Simulation summary

GdTi$_{x}$Mn$_{1-x}$O$_{3}$ (x = 0.25) (space group Pnma), random substitutional alloy by r2SCAN+U -> mean nearest neighbour distances (Ti–O) 1.98 Å, mean nearest neighbour distances (Mn–O) 2.07 Å
AlSb0.491As0.509 (space group F-43m), random alloy by r2SCAN+rVV10 -> mean nearest neighbour distances (Al–Sb) 2.64 Å, mean nearest neighbour distances (Al–As) 2.48 Å
Ni$_{2.667}$Zn$_{0.333}$V$_{2}$O$_{8}$ (space group Cmce), random substitutional alloy by r2SCAN+U -> mean nearest neighbour distances (Ni–O) 2.06 Å, mean nearest neighbour distances (Zn–O) 2.09 Å
V$_{x}$La$_{1-x}$Pd$_{3}$ (x = 0.75) (space group Pm-3m), random substitutional alloy by r²SCAN -> mean nearest neighbour distances (V–Pd) 2.78 Å, mean nearest neighbour distances (La–Pd) 2.90 Å
La$_{x}$Y$_{1-x}$NbO$_{4}$ (x = 0.35) (space group C2/c), random substitutional alloy by r²SCAN -> mean nearest neighbour distances (La–O) 2.48 Å, mean nearest neighbour distances (Y–O) 2.38 Å
(Lu$_{x}$Sc$_{1-x}$)$_{2}$Si$_{2}$O$_{7}$ (x = 0.25) (space group C2/m), random substitutional alloy by r²SCAN -> mean nearest neighbour distances (Lu–O) 2.21 Å, mean nearest neighbour distances (Sc–O) 2.13 Å
V$_{1-x}$Cr$_{x}$ (x = 0.5) (space group Im-3m), random substitutional alloy by r²SCAN -> mean nearest neighbour distances (V–V) 2.57 Å, mean nearest neighbour distances (V–Cr) 2.55 Å, mean nearest neighbour distances (Cr–Cr) 2.54 Å
Zn$_{x}$Ni$_{1-x}$Cr$_{2}$O$_{4}$ (x = 0.5) (space group Fd-3m), random substitutional alloy by r2SCAN+U -> mean nearest neighbour distances (Zn–O) 1.97 Å, mean nearest neighbour distances (Ni–O) 1.97 Å
Pb$_{x}$Cd$_{1-x}$Se (x = 0.943) (space group Fm-3m), random substitutional alloy by r2SCAN+rVV10 -> mean nearest neighbour distances (Pb–Se) 3.07 Å, mean nearest neighbour distances (Cd–Se) 2.91 Å
CuAl$_{x}$Ga$_{1-x}$Te$_{2}$ (x = 0.625) (space group I-42d), random substitutional alloy by r2SCAN+rVV10 -> mean nearest neighbour distances (Al–Te) 2.63 Å, mean nearest neighbour distances (Ga–Te) 2.64 Å
(Lu$_{x}$Sc$_{1-x}$)$_{2}$Si$_{2}$O$_{7}$ (x = 0.9) (space group C2/m), random substitutional alloy by r²SCAN -> mean nearest neighbour distances (Lu–O) 2.22 Å, mean nearest neighbour distances (Sc–O) 2.14 Å
Bi$_{x}$Eu$_{1-x}$VO$_{4}$ (x = 0.25) (space group I4$_{1}$/amd), random substitutional alloy by r²SCAN -> mean nearest neighbour distances (Bi–O) 2.44 Å, mean nearest neighbour distances (Eu–O) 2.42 Å
GdGa$_{x}$Sc$_{1-x}$O$_{3}$ (x = 0.875) (space group Pnma), random substitutional alloy by r²SCAN -> mean nearest neighbour distances (Ga–O) 1.99 Å, mean nearest neighbour distances (Sc–O) 2.07 Å
FeRhO$_{3}$ (space group R-3c), random substitutional alloy by r2SCAN+U -> mean nearest neighbour distances (Fe–O) 2.04 Å, mean nearest neighbour distances (Rh–O) 2.05 Å
Sc$_{2}$Ge$_{0.5}$Si$_{1.5}$O$_{7}$ (space group C2/m), random substitutional alloy by r²SCAN -> mean nearest neighbour distances (Ge–O) 1.74 Å, mean nearest neighbour distances (Si–O) 1.63 Å